ScFeGe2 (space group #55) | r²SCAN | theoretical band gap 0.00 eV
Ba2IrNiZn6(11-20) (space group #166), 6.6 Å thick film | HSE06 | theoretical band gap 0.00 eV
CsK2BiI6 (space group #146) | r2SCAN+rVV10 | theoretical band gap 3.41 eV
SrCaF4 (space group #123), 3/3 SL | HSE06 | theoretical band gap 9.00 eV
SbPS4 (space group P-1) | DD-RSH-CAM with r2SCAN's spin-orbit coupling | theoretical band gap 3.17 eV
Pt2Mo-type VNi2 (space group #71), ε_biax = +3.6% in the (001) plane | vdW-DF3-opt1 | theoretical band gap 0.00 eV
Yb2Ti2O7 (space group #227) | r²SCAN | theoretical band gap 0.67 eV
Li3PuCl7 (space group #8) | HSE06 | theoretical band gap 2.23 eV